DFT results

- Al₂TiO₅ (Pnna, No. 52): r²SCAN total spin moment 0.00 μB per formula unit
- CrRuRh₂ (I4/mmm, No. 139): r²SCAN magnetic moment 0.00 μB/formula unit